formula  method  computed Eg(bottom layer) [eV]  computed Eg(top layer) [eV]
SnS₂/GaS van der Waals heterostructure  HSE06 with r²SCAN's spin-orbit shift  3.297  2.457